HSE06 with spin–orbit coupling run on Sc2Te3 (space group P21/m, No. 11) finished: Seebeck coefficient α without doping (third most conductive axis, T = 300 K) = 680 μV/K, Seebeck coefficient α without doping (third most conductive axis, T = 600 K) = 467 μV/K, Seebeck coefficient α without doping (third most conductive axis, T = 900 K) = 368 μV/K
r2SCAN+D3(BJ) run on C7H9N (space group C2/c, No. 15) finished: softest optical mode frequency at q = 0 (negative if unstable) = 33.12 cm⁻¹
r²SCAN run on Ni3IrPt4 (space group I4/mmm, No. 139) finished: N(EF) with SOC = 1.08 per eV per atom, atomization energy per atom with SOC = 5.14 eV/atom
PBEsol run on BaPtZn2Ge (space group I4mm, No. 107) finished: density of states N(E) averaged over approximately EF ± 0.2 eV = 0.423 states/eV per atom, arithmetic mean of the Voigt and Reuss shear moduli = 27.55 GPa, modulus of elasticity (Hill average) = 73.72 GPa, elastic stiffness constant C11 = 121.3 GPa, elastic stiffness constant C12 = 29.79 GPa, elastic stiffness constant C13 = 68.24 GPa
r²SCAN run on La2CrO6 (space group C2/c, No. 15) finished: root mean square displacement (RMSD) of La along the crystallographic a axis at 298 K = 0.080 Å, rms vibrational amplitude of La in the b direction at 298 K = 0.075 Å, r.m.s. amplitude of thermal vibration of La along the c-axis at T = 298 K = 0.074 Å, root mean square displacement (RMSD) of Cr along the crystallographic a axis at 298 K = 0.078 Å, rms vibrational amplitude of Cr in the b direction at 298 K = 0.076 Å, r.m.s. amplitude of thermal vibration of Cr along the c-axis at T = 298 K = 0.079 Å
r²SCAN run on NbNi6Sb (space group Pmm2, No. 25) finished: R at λ = 450 nm = 59 %, R at λ = 550 nm = 59 %, R at λ = 633 nm = 58 %, R at λ = 650 nm = 58 %
r2SCAN+rVV10 run on C15H19NO4S (space group P21, No. 4) finished: average volume per atom = 9.0 Å³ per atom
r²SCAN run on AuMoN (space group P-31m) finished: heat of formation = -0.26 eV/atom